When N at an interstitial site (N_i) in beta-cadmium diphosphide is calculated with r2SCAN, against HSE06's band edges, the donor ionization energy is 1.42 eV, the acceptor ionization energy is 1.09 eV and the ionisation energy of the defect's deepest level with respect to the closer band edge is 1.05 eV. We ran r2SCAN+rVV10 on TaAuTl2S4 (Fddd, No. 70) and found that its E_f is -0.66 eV/atom. We ran r2SCAN+rVV10 on glassy TiSiOx (Ti:Si = 64:36) (remark: a learned potential made the glass) and found that its mass density is 3.22 g cm⁻³. We ran DFT (r2SCAN) on In2ScLi3O6 (C2/m, No. 12) and found that its theoretical Eg^dir is 3.91 eV. We ran DFT (r2SCAN) on barium tetrafluoroberyllate (Pnma, No. 62) and found that its DOS effective mass md* of the conduction band is 0.54 m₀, its conduction band effective density of states Nc at 300 K is 1e+19 cm^-3, its energy separation between the two lowest conduction bands is 0.69 eV, its effective mass of holes is 16 m₀, its hole DOS effective mass is 20 m₀ and its effective DOS Nv (T = 300 K) is 2.2e+21 cm^-3. When AuAg3Ti3 (Amm2, No. 38) is calculated with MACE-MPA-0 (machine-learned potential), the volume per atom is 17.2 Å3/atom. When Ca6Bi2PS (P21/c) is calculated with r2SCAN+rVV10, the net spin moment with SOC is 0.97 μB per formula unit. We ran r2SCAN+U on Re3Ti5Sr8O24 (Pm-3m, No. 221) and found that its ρ is 6.41 g cm⁻³, its energy above the lowest-energy combination of other phases is 17 meV atom⁻¹ and its density of states at the Fermi energy is 0.06 per eV per atom. When GaPSe4 (C2/c) is calculated with r2SCAN+rVV10, the number of 4s electrons per gallium atom in filled states is 1.0, the centre of gravity of the occupied Ga 4s states with respect to the top of the valence band is -6.90 eV, the number of 4p electrons per gallium atom in filled states is 1.7, the number of 3p electrons per phosphorus atom in filled states is 2.9, the number of 4p electrons per selenium atom in filled states is 4.3 and the centre of gravity of the occupied Se 4p states with respect to the top of the valence band is -2.27 eV. When Cd5V3O25P6 (C2/c, No. 15) is calculated with r2SCAN+U, the number of 4d electrons per cadmium atom in filled states is 10, the centre of gravity of the occupied Cd 4d states with respect to the top of the valence band is -7.91 eV, the number of 3d electrons per vanadium atom in filled states is 3.0, the centre of gravity of the occupied V 3d states with respect to the top of the valence band is -2.80 eV, the number of 3p electrons per phosphorus atom in filled states is 1.0 and the centre of gravity of the occupied P 3p states with respect to the top of the valence band is -6.72 eV. We ran r2SCAN+U+rVV10 on GaFe2Cl8 (Cm, No. 8) and found that its magnetic moment is 0.82 Bohr magnetons per atom. When Al2Na2SeS3 (P1, No. 1) is calculated with hybrid DFT (HSE06), the volume per atom is 23.9 Å3/atom.